First-principles data

## NbSb2 (niobium diantimonide) in C2/m
r2SCAN+rVV10 results
volume of the unit cell: 271.7 Å³
number of formula units Z: 4